NiAgY2O5 [No. 57] was studied in r²SCAN+U (remark: the magnetic order is undecided), where its magnetization M equals 0.00 μ_B/atom. Zr3Rh4Sn [Pm] was studied in r²SCAN, where its mean atoms-in-molecules (AIM) charge on Zr equals 1.62 e, its mean atoms-in-molecules (AIM) charge on Rh equals -1.29 e and its mean atoms-in-molecules (AIM) charge on Sn equals 0.30 e. Within r²SCAN, Sn4In2NiSc2 [No. 65] is found to have a shear modulus of 39.9 GPa, a Young modulus of 101 GPa, a Poisson's ratio of 0.27, a density ρ of 7.10 g/cm³, a bulk modulus B of 72.4 GPa and a universal anisotropy of 0.50. MgHfN2 [R-3m] was studied in HSE, where its theoretical E_g^dir equals 3.46 eV. Within r²SCAN+rVV10, from the Fermi surface, In3Te2Se2 [No. 12] is found to have an average plasma frequency of 3.46 eV. Within r²SCAN with HSE06 band edges, Mg on Al's site in MgAl2SiN4 [I-42m] (in the growth that favours it most) (remark: further charges may be stable) is found to have a formation energy at the VBM for charge state 0 of 1.99 eV and a formation energy at the VBM for charge state -1 of 3.13 eV. Within r²SCAN, Ni20Ga3B6 [Fm-3m] is found to have a shear modulus of 89.1 GPa, a Young modulus of 238 GPa, a Poisson's ratio of 0.33, a density ρ of 8.55 g/cm³, a bulk modulus B of 238 GPa and a universal anisotropy of 0.01. Within r²SCAN, PtP2O6 [Pmna] is found to have an elastic tensor component C44 of 15.4 GPa, an elastic tensor component C55 of 9.0 GPa and an elastic tensor component C66 of 25.4 GPa. Cr3InZn2S8 [No. 166] was studied in r²SCAN, where its bulk elastic modulus equals 89 GPa. Within r²SCAN, Co2NbSi2 [I4/mmm] is found to have a lowest Γ-point phonon frequency excluding acoustic modes (imaginary reported as negative) of 149.8 1/cm. Within r²SCAN, Al12CuSc4 [No. 229] is found to have a volume-specific absorption cross-section σ_abs/V of a small sphere in H₂O (400–700 nm) of 11 μm²/μm³ and a volume-specific absorption cross-section σ_abs/V of a small sphere in H₂O (700–1350 nm) of 4.3 μm²/μm³. Within r²SCAN, Al3GaSbAs3 [No. 160] (-2.4% axial strain in the [1-100] direction) is found to have an average transverse strain of 0.584 %. Within r²SCAN, Sr6YAlB6O18 [No. 148] is found to have an average static dielectric constant of 10.3, a mean polar phonon frequency of 57 meV and a mean phonon energy of 60 meV. AlScCO [No. 186] was studied in r²SCAN, where its largest eigenvalue of κ_lat (r2SCAN, phonon BTE, T = 300 K) equals 27.77 W/m·K. WAg2S4 [No. 121] was studied in r²SCAN+rVV10, where its magnitude of the S quadrupole coupling constant equals 5.82 MHz and its maximum sulfur nuclear quadrupole resonance (NQR) frequency equals 3.15 MHz. Bi2PtSr [No. 65] was studied in r²SCAN+rVV10, where its worst-axis resistivity scaling figure of merit ρ_0 × λ equals 53.1 ×10⁻¹⁶ Ω m². TaAl2KO6 [No. 148] was studied in r²SCAN, where its volume equals 12.1 Å^3/atom. Within r²SCAN, AlAu6 [No. 148] (at 5 gigapascals) is found to have a volume of 16.8 Å^3/atom. Within r²SCAN, V2RhAu [P4/mmm] is found to have a volume-specific absorption cross-section σ_abs/V of a small sphere in H₂O (400–700 nm) of 10 μm²/μm³ and a volume-specific absorption cross-section σ_abs/V of a small sphere in H₂O (700–1350 nm) of 4.1 μm²/μm³. AuAgMgSc [No. 216] was studied in r²SCAN, where its CIE L* equals 76, its color coordinate a* equals -1, its b* equals 9 and its C* value in CIELAB color space equals 9. InAg6O8Cl [No. 225] was studied in r²SCAN, where its electric field gradient V_zz at Ag equals -4.73 ×10²¹ V/m², its EFG asymmetry parameter η at the Ag site equals 0.58, its electric field gradient V_zz at In equals 0.00 ×10²¹ V/m², its electric field gradient V_zz at Cl equals 0.00 ×10²¹ V/m², its electric field gradient V_zz at O equals -7.94 ×10²¹ V/m² and its EFG asymmetry parameter η at the O site equals 0.00. Within r²SCAN+rVV10, In2Fr2As2O [No. 12] is found to have a minimum In–O interatomic distance of 2.08 Å, a minimum In–As interatomic distance of 2.68 Å and a minimum Fr–O interatomic distance of 3.30 Å. Within r²SCAN+U, MoCaO3 [No. 14] is found to have a theoretical E_g^dir of 1.20 eV. Zn2NBr [No. 33] was studied in r²SCAN, where its dominant Raman mode frequency equals 96 1/cm, its % of total integrated Raman intensity in the dominant peak equals 37, its differential Raman cross section per unit volume of the strongest line equals 210 ×10⁻⁹ per cm per sr, its differential Raman cross section per unit volume summed over all lines equals 560 ×10⁻⁹ per cm per sr and its isotropic average of the electronic dielectric tensor equals 4.84.